DFT results

HSE06 predicts that rhombohedral BaMn$_{3}$FeF$_{11}$ in R3c has a ΔE$_{f}$ of -3.06 eV per atom.
SCAN+rVV10 gives rhombohedral Mg$_{2}$Cd$_{5}$S$_{7}$ in R3m (remark: doubtful: it includes the strain energy of another functional's geometry) a ΔE$_{f}$ of -1.04 eV per atom.
PBEsol predicts that SrBi2O6 in P-31m has a ΔE$_{f}$ of -1.43 eV per atom.
r²SCAN predicts that Pb4HfTi3O12 in I4mm has a ΔE$_{f}$ of -2.59 eV per atom.
HSE06 gives hexagonal DyY$_{2}$In$_{3}$O$_{9}$ in P6$_{3}$cm a ΔE$_{f}$ of -2.67 eV per atom.
r²SCAN predicts that monoclinic YVOSe$_{2}$ in C2/m has a ΔE$_{f}$ of -2.15 eV per atom.
HSE06 gives WIrCu4 in F-43m a ΔE$_{f}$ of 0.21 eV per atom.
OFR2 gives rhombohedral Pb$_{4}$GeS$_{4}$Se in R3m (remark: doubtful: it includes the strain energy of another functional's geometry) a ΔE$_{f}$ of -0.55 eV per atom.
MACE-MPA-0+D3(BJ) (machine-learned potential) predicts that monoclinic K$_{2}$LuAlO$_{4}$ in P2/m has a ΔE$_{f}$ of -2.74 eV per atom.
r²SCAN gives tetragonal Zr$_{3}$CuAuIn in P4/mmm ((1+1) SL) a ΔE$_{f}$ of -0.35 eV per atom.
r²SCAN predicts that Mg6AgAu5 in Cmmm has a ΔE$_{f}$ of -0.55 eV per atom.
r²SCAN predicts that NaPuS2 in R-3m has a ΔE$_{f}$ of -1.94 eV per atom.
LDA gives triclinic HgAl$_{2}$SeTe$_{3}$ in P1 (remark: doubtful: it includes the strain energy of another functional's geometry) a ΔE$_{f}$ of -0.42 eV per atom.
r²SCAN predicts that hexagonal Na$_{2}$AgAuS$_{2}$ in P$\bar{6}$m2 has a ΔE$_{f}$ of -0.67 eV per atom.
WC predicts that cubic Mg$_{2}$Sc$_{6}$NO in Fm$\bar{3}$m has a ΔE$_{f}$ of -1.10 eV per atom.
r²SCAN gives orthorhombic MnFe$_{2}$ in Cmcm a ΔE$_{f}$ of 0.16 eV per atom.